{"formula": "KMnO4", "sg": "Pnma", "xc": "r²SCAN+U", "unit cell volume [Å³]": 375.8, "number of atoms in the cell": 24}
{"formula": "ordered Ba0.875Ca0.125Pb2", "sg": "#6", "xc": "PBEsol", "unit cell volume (24 atoms) [Å³]": 837.0}
{"formula": "Ni2AuAl", "sg": "#123", "xc": "r2SCAN", "unit cell volume (Z = 1) [Å³]": 51.16, "volume per atom [Å³]": 12.79}
{"formula": "In7Te10", "sg": "#155", "xc": "r2SCAN", "unit cell volume (hexagonal axes, Z = 6) [Å³]": 3878}
{"formula": "MoRu5H2", "sg": "#8", "xc": "PBE", "unit cell volume (Z = 2) [Å³]": 177.3}
{"formula": "BaCaCoN2", "sg": "C2/m", "xc": "r2SCAN", "unit cell volume [Å³]": 381.6, "number of formula units Z": 4}
{"formula": "Zr4In", "sg": "#87", "xc": "LDA", "unit cell volume (10 atoms) [Å³]": 212.9}
{"formula": "CaZnAl", "sg": "#189", "xc": "LDA", "unit cell volume (Z = 3) [Å³]": 178.6, "volume per atom [Å³]": 19.84}
{"formula": "full-Heusler Fe2NbAl", "sg": "#225", "xc": "r2SCAN", "unit cell volume (Z = 4) [Å³]": 202.7, "volume per atom [Å³]": 12.67}
{"formula": "WC-type TaC", "xc": "MACE-MPA-0 (machine-learned potential)", "unit cell volume (Z = 1) [Å³]": 23.21}
{"formula": "RbKTe3", "sg": "#36", "xc": "MACE-MPA-0 (machine-learned potential)", "unit cell volume (Z = 4) [Å³]": 854.1}
{"formula": "SrZrO2Se", "sg": "#123", "xc": "SCAN", "unit cell volume (5 atoms) [Å³]": 94.52}